Simulation summary

- La8Cu2Al [C2/m, no. 12]: r2SCAN Re(ε) at 633 nm -12, imaginary part of the dielectric constant at a wavelength of 633 nm 24
- Ba2ZnIn3Sn4 [P-4m2, no. 115]: r2SCAN Re(ε) at 633 nm 2.6, imaginary part of the dielectric constant at a wavelength of 633 nm 28
- TiCrSi [P-62m, no. 189]: r2SCAN Re(ε) at 633 nm 5.7, imaginary part of the dielectric constant at a wavelength of 633 nm 23
- LaNiIrGa2 [P4/nmm]: r2SCAN Re(ε) at 633 nm 4.2, imaginary part of the dielectric constant at a wavelength of 633 nm 23
- TiMoB3 [Cmcm, no. 63]: r2SCAN Re(ε) at 633 nm -1.6, imaginary part of the dielectric constant at a wavelength of 633 nm 23
- HgIn2F2 [I4/mmm, no. 139]: r2SCAN Re(ε) at 633 nm 19, imaginary part of the dielectric constant at a wavelength of 633 nm 10
- Sr2Ni2Cu [Immm, no. 71]: r2SCAN Re(ε) at 633 nm -2.1, imaginary part of the dielectric constant at a wavelength of 633 nm 13
- BaRh2B2 [Fddd, no. 70]: r2SCAN Re(ε) at 633 nm 11, imaginary part of the dielectric constant at a wavelength of 633 nm 17
- LaNiGa2 [Cmmm, no. 65]: r2SCAN Re(ε) at 633 nm -1.1, imaginary part of the dielectric constant at a wavelength of 633 nm 15
- Ag2ZrIn [P4mm, no. 99]: r2SCAN Re(ε) at 633 nm 1.7, imaginary part of the dielectric constant at a wavelength of 633 nm 13
- Au2PoS [Cm, no. 8]: r2SCAN+rVV10 Re(ε) at 633 nm 3.6, imaginary part of the dielectric constant at a wavelength of 633 nm 20
- Sr2Pd4AgSb3 [P-4m2]: r2SCAN Re(ε) at 633 nm -3.3, imaginary part of the dielectric constant at a wavelength of 633 nm 12
- Ca2IrPd3Ga4 [P-4m2, no. 115]: r2SCAN Re(ε) at 633 nm -11, imaginary part of the dielectric constant at a wavelength of 633 nm 16
- Fe3Ir [Immm, no. 71]: r2SCAN Re(ε) at 633 nm -1.2, imaginary part of the dielectric constant at a wavelength of 633 nm 22
- La2Pt7Al12 [P-6, no. 174]: r2SCAN Re(ε) at 633 nm 0.18, imaginary part of the dielectric constant at a wavelength of 633 nm 17
- LaMg5Rh2 [Immm]: r2SCAN Re(ε) at 633 nm -11, imaginary part of the dielectric constant at a wavelength of 633 nm 12
- BaRuAl3 [Pm-3m]: r2SCAN Re(ε) at 633 nm 13, imaginary part of the dielectric constant at a wavelength of 633 nm 9.1
- Ca2ZnIn2 [C2/m]: r2SCAN Re(ε) at 633 nm -7.2, imaginary part of the dielectric constant at a wavelength of 633 nm 18
- InMo3Se3 [P63/m, no. 176]: r2SCAN Re(ε) at 633 nm 23, imaginary part of the dielectric constant at a wavelength of 633 nm 6.0
- Sc2GaSi [P21/m, no. 11]: r2SCAN Re(ε) at 633 nm 7.1, imaginary part of the dielectric constant at a wavelength of 633 nm 13
- LaPt2Ga2 [I4/mmm, no. 139]: r2SCAN Re(ε) at 633 nm -4.5, imaginary part of the dielectric constant at a wavelength of 633 nm 7.8
- CoNi [C2/m, no. 12]: r2SCAN Re(ε) at 633 nm -14, imaginary part of the dielectric constant at a wavelength of 633 nm 31
- Y2ScS3 [P-3m1, no. 164]: r2SCAN Re(ε) at 633 nm -7.1, imaginary part of the dielectric constant at a wavelength of 633 nm 2.0
- YNbB3 [P21/m, no. 11]: r2SCAN Re(ε) at 633 nm 1.6, imaginary part of the dielectric constant at a wavelength of 633 nm 20
- CaTl3 [Pm-3m, no. 221]: r2SCAN Re(ε) at 633 nm -23, imaginary part of the dielectric constant at a wavelength of 633 nm 7.3
- Sr5Au6 [Cmmm, no. 65]: r2SCAN Re(ε) at 633 nm -2.9, imaginary part of the dielectric constant at a wavelength of 633 nm 9.6
- Pd6ZnAl [Cmmm]: r2SCAN Re(ε) at 633 nm -2.5, imaginary part of the dielectric constant at a wavelength of 633 nm 20
- Nb3RhN [Cmcm, no. 63]: r2SCAN Re(ε) at 633 nm -0.27, imaginary part of the dielectric constant at a wavelength of 633 nm 27
- MgIn6Ga8 [R-3]: r2SCAN Re(ε) at 633 nm -42, imaginary part of the dielectric constant at a wavelength of 633 nm 28
- MgTiNi2Sn2 [R3m, no. 160]: r2SCAN Re(ε) at 633 nm 10, imaginary part of the dielectric constant at a wavelength of 633 nm 20
- SrPd4Zn8 [I4/mmm, no. 139]: r2SCAN Re(ε) at 633 nm -12, imaginary part of the dielectric constant at a wavelength of 633 nm 9.2
- Sc2NbC2 [C2/c, no. 15]: r2SCAN Re(ε) at 633 nm 4.1, imaginary part of the dielectric constant at a wavelength of 633 nm 9.9